First-principles data

[rVV10] Sn3Ge3Cl16 in P1, +4.5% uniaxial strain along [100] (remark: doubtful): CBM effective mass = 2.59 m_e